Computed values

According to DFT (r2SCAN), Li5AlSiSe2 (P-3m1) has a G-modulus of 35 GPa and a modulus of elasticity in tension of 82 GPa.
According to DFT (r2SCAN), LaRuGa5 (P4/mmm) has a G-modulus of 54.3 GPa, a modulus of elasticity in tension of 135 GPa, a Poisson ratio (ν) of 0.24, a ρ_calc of 7.15 g/cc, a bulk modulus (K) of 87.6 GPa and a universal anisotropy index A^U of 0.13.
According to DFT (r2SCAN), EuPd2P2 (I4/mmm) has a G-modulus of 54.1 GPa, a modulus of elasticity in tension of 141 GPa, a Poisson ratio (ν) of 0.31, a ρ_calc of 8.28 g/cc, a bulk modulus (K) of 120 GPa and a universal anisotropy index A^U of 0.29.
According to r²SCAN+U, Mg3FeO4 (C2/m) has a G-modulus of 96 GPa and a modulus of elasticity in tension of 241 GPa.